{"formula": "monoclinic GeV2I6", "sg": "C2/m", "xc": "r2SCAN+U+rVV10", "nearest neighbours (V–I) [Å]": 2.87, "nearest neighbours (Ge–I) [Å]": 2.98}
{"formula": "KYb3F10", "sg": "Fm-3m", "xc": "HSE06 hybrid DFT", "calculated band gap [eV]": 6.5}
{"formula": "La5Mg4Cu4", "sg": "I4/m", "xc": "r2SCAN meta-GGA", "elastic constant (C11) [GPa]": 58.2, "elastic constant (C12) [GPa]": 44.3, "elastic constant (C13) [GPa]": 36.1, "elastic constant (C33) [GPa]": 67.8, "elastic constant (C44) [GPa]": 20.7, "elastic constant (C66) [GPa]": 9.8}
{"formula": "Mn2Zn3Ga", "sg": "C2/m", "xc": "r2SCAN meta-GGA", "magnetic moment [μB per atom]": 0.0}
{"formula": "monoclinic RhBa3C4", "sg": "C2/m", "xc": "r2SCAN meta-GGA", "elastic constant (C46) [GPa]": 9.1}
{"formula": "CsRb3Sr2Ca2As4", "sg": "Fmm2", "xc": "r2SCAN0", "calculated smallest direct gap [eV]": 2.816}
{"formula": "interface between rhodium silicide and silicon (110), with interfacial Ti", "xc": "r2SCAN meta-GGA", "interface energy [J/m²]": 0.82}
{"formula": "trigonal Cu3RbTeSe", "sg": "P3m1", "xc": "HSE06 hybrid DFT", "formation energy [eV per atom]": -0.5}
{"formula": "Sr6YAl(BO3)6", "sg": "R-3", "case": "O vacancy, site 18f at 0.01 0.26 0.2, in the growth that favours it most", "xc": "r2SCAN with HSE06 band edges", "formation energy with Fermi level in mid gap [eV]": 1.31}
{"formula": "triclinic SnSc7PtBi7Sr16O48", "sg": "P-1", "xc": "r2SCANh", "density [g/cm³]": 6.52}
{"formula": "tetragonal HfAs2", "sg": "P4/nmm", "xc": "r2SCAN meta-GGA", "mean interband ε2 from 800 to 2500 nm": 17}
{"formula": "CaNiGa3", "sg": "I4mm", "xc": "r2SCAN meta-GGA", "width of hyperbolic range [eV]": 0.00, "mean interband ε2 from 800 to 2500 nm": 33}
{"formula": "orthorhombic In2CaTe4", "sg": "Cccm", "xc": "r2SCAN+rVV10", "elastic constant (C11) [GPa]": 73.8, "elastic constant (C12) [GPa]": 16.8, "elastic constant (C13) [GPa]": 15.3, "elastic constant (C22) [GPa]": 46.7, "elastic constant (C23) [GPa]": 14.9, "elastic constant (C33) [GPa]": 53.6}
{"formula": "orthorhombic IrRuFeTa", "sg": "Pmmm", "xc": "r2SCAN meta-GGA", "largest spin moment within a sphere [μB]": 2.97}
{"formula": "CrBr2", "sg": "C2/m", "xc": "r2SCAN+U+rVV10", "elastic constant (C11) [GPa]": 32.0, "elastic constant (C12) [GPa]": 12.3, "elastic constant (C13) [GPa]": 8.7, "elastic constant (C22) [GPa]": 85.1, "elastic constant (C23) [GPa]": 10.0, "elastic constant (C33) [GPa]": 24.2}
{"formula": "tetragonal PdLaP", "sg": "I4_1md", "xc": "HSE06 hybrid DFT", "calculated band gap [eV]": 0.0}
{"formula": "tetragonal Cd2K2TlRbO4", "sg": "P4mm", "case": "superlattice period 1 + 1", "xc": "r2SCAN meta-GGA", "hole mass (harmonic mean over directions) [m_e]": 0.547}
{"formula": "trigonal SrTlIO6", "sg": "P-31c", "xc": "r2SCAN meta-GGA", "electrons per atom (filled shells, O 2p)": 5.0, "band centre from the valence band top (filled shells, O 2p) [eV]": -2.15}
{"formula": "triclinic Ge3PO4F3", "sg": "P1", "xc": "r2SCAN meta-GGA", "electron Frohlich coupling": 5.37, "electron polaron binding [meV]": 281, "hole Frohlich coupling": 6.20, "mean longitudinal polar phonon [meV]": 48}
{"formula": "triclinic Fe5Mn5C4", "sg": "P1", "xc": "r2SCAN meta-GGA", "states at the Fermi level [per eV per atom]": 0.43}
{"formula": "triclinic C4H6CdClN2O4P", "sg": "P-1", "xc": "r2SCAN+rVV10", "shear modulus [GPa]": 11.3, "Young's modulus [GPa]": 29.9, "Poisson ratio": 0.32, "density [g/cm³]": 2.65, "hydrostatic bulk modulus [GPa]": 23.2, "universal anisotropy index": 4.2}
{"formula": "tetragonal AuTiZr", "sg": "I4mm", "xc": "r2SCAN meta-GGA", "density [g/cm³]": 9.780, "mean distance to the nearest neighbour [Å]": 2.831, "lattice constant a [Å]": 3.169, "lattice constant c [Å]": 11.36, "mean distance from the Au site to its 12 nearest neighbours [Å]": 2.999}
{"formula": "tetragonal Pb2In", "sg": "I4/mmm", "xc": "GGA-PBEsol", "density of states within about 0.2 eV of the Fermi level [states/eV per atom]": 0.502}
{"formula": "rhombohedral Ag3TeF", "sg": "R3", "xc": "GGA-PBEsol", "remark": "doubtful: two programs disagree under PBEsol", "mean electronic relative permittivity": 10.59, "long-wavelength refractive index (mean over directions)": 3.254}
{"formula": "rhombohedral Sr2TeI2", "sg": "R-3m", "xc": "vdW-DF-cx", "calculated band gap [eV]": 3.0}
{"formula": "rhombohedral InCsBrCl", "sg": "R3m", "xc": "r2SCAN+SOC", "r2SCAN gap with the coupling [eV]": 3.00}
{"formula": "tetragonal Cs3SiF7", "sg": "P4/mbm", "xc": "r2SCAN meta-GGA", "field gradient Vzz (Si) [×10²¹ V/m²]": -0.24, "field gradient's asymmetry (Si)": 0.50}
{"formula": "tetragonal RuCrGaO6", "sg": "P4_2nm", "xc": "r2SCAN+U", "elastic constant (C11) [GPa]": 296, "elastic constant (C12) [GPa]": 223, "elastic constant (C13) [GPa]": 165, "elastic constant (C33) [GPa]": 461, "elastic constant (C44) [GPa]": 120, "elastic constant (C66) [GPa]": 214}
{"formula": "B1 BeO", "xc": "revTPSS", "hole mass (harmonic mean over directions) [m_e]": 0.958}
{"formula": "MoBO3", "sg": "C2/c", "xc": "HSE06 hybrid DFT", "largest atomic moment [μB]": 0.97, "magnetisation [T]": 0.00}
{"formula": "cubic Pb2K2S3", "sg": "I2_13", "xc": "r2SCAN+SOC", "valence spin splitting [meV]": 140, "conduction spin splitting [meV]": 68, "conduction spin splitting coefficient α [eV Å]": 0.78}
{"formula": "tetragonal CoMn2Hf3", "sg": "P4/mmm", "xc": "revTPSS", "calculated band gap [eV]": 0.0}